| formula | space group | theory | interband imaginary permittivity ε″ at 0.5 eV | interband imaginary permittivity ε″ at 0.75 eV | interband imaginary permittivity ε″ at 1 eV | interband imaginary permittivity ε″ at 1.25 eV | interband imaginary permittivity ε″ at 1.5 eV | interband imaginary permittivity ε″ at 2 eV |
|---|---|---|---|---|---|---|---|---|
| Ti4C2BiSb | P-6m2 | r²SCAN | 54 | 39 | 36 | 23 | 21 | 17 |